Simulation summary

HSE06 run on Rb2CaCl2I2 (space group I4/mmm), +1% biaxial strain in the (001) plane finished: computed smallest direct gap = 5.139 eV
PBEsol run on ordered Sr₀.₅Ca₀.₅Te₂ (space group P4/nbm), (100) surface, 13.7-Å-thick slab finished: computed smallest direct gap = 0.976 eV
r²SCANh run on CdMgS2 (space group Pmn21), +2.4% uniaxial strain along [001] finished: computed smallest direct gap = 3.040 eV
HSE06 run on BaAl₂GeO₆ (space group R-3) finished: computed smallest direct gap = 5.946 eV, hole mass (harmonic mean over directions) = 1.748 m_e
sX-LDA run on MgSc₂Te₄ (space group Ama2) finished: computed smallest direct gap = 1.909 eV
HSE06 run on Sn₂PbSi₅ (space group P-42m), uniaxially strained by -2.25% along [001], zero transverse strain finished: computed smallest direct gap = 0.362 eV, energy relative to the unstrained cell = 4.642 meV/atom, uniaxial stress, positive in tension = -2.591 GPa
DD-RSH-CAM run on RbGaGeBr₆ (space group P312) finished: computed smallest direct gap = 4.354 eV
HLE17 run on CuAgAl2S2Se2 (space group P1) finished: computed smallest direct gap = 2.369 eV